DFT results

Crystal & System & Method & Remark & Barrier height for (0 0 1) in-plane migration [eV] \\
\hline
ZnO & migration of the Sn interstitial, net charge +4 & HSE06 & r2SCAN's barrier changed by +0.32 eV from the smaller supercell to the larger, so it may not be converged in the cell's size; In r2SCAN another form that isn't compact lies up to 0.3 eV below the one that the barrier counts from; this method missed its lab check & 1.75 \\